Simulation summary

r2SCAN+rVV10 run on cubic AlCoMn2 (F-43m), +3% shear, axes [110] and [001] (remark: doubtful: the run may have ended in a false, metastable or unconverged electronic or spin state) finished: highest spin moment of any atom = 3.651 μB
DSH run on hexagonal GdCsSe2 (P6_3/mmc), fixed CsGdS2 cell finished: highest spin moment of any atom = 6.958 μB